[PBE] hexagonal Zr2VOs3 (P63/mmc): unit cell volume (12 atoms) = 201.4 Å³, volume per atom = 16.78 Å³
[PBEsol] trigonal Pb2BO3Br (P321): conventional cell volume = 141.9 Å³, number of formula units Z = 1
[r2SCAN+rVV10] monoclinic PtInTe4 (P2/m): volume of the unit cell (Z = 1) = 163.1 Å³
[PBEsol] monoclinic Li2Ta5NbO16 (Pc): volume of the unit cell = 547.0 Å³, number of atoms in the cell = 48